Computed values

At the r2SCAN level, Ca₂O₉Rb₂Si₃ [#7] shows an energy above the ground-state hull of 0.0 meV atom⁻¹, an energy of cohesion of 5.83 eV per atom and a ρ of 3.08 g cm⁻³. At the r2SCAN level, the Ba-Ca-Pt-Sn compound Ba₂CaPt₄Sn₃ [#115] shows a color coordinate L* of 75, a CIELAB a* of 6, a b* (CIELAB color) of 16 and a chroma in the CIE L*a*b* colour space of 17. At the r2SCAN level, Sr3MgGeN4 [Pnna] (at 600 K) shows a frequency below which phonons contribute 50% of κ_L of 53 cm-1 and a frequency below which phonons contribute 90% of κ_L of 224 cm-1. According to r2SCAN, cubic ZrO2 [Fm-3m] has a theoretical energy band gap of 3.89 eV. When it is measured, the band gap is 5.8 eV (cubic fluorite, indirect).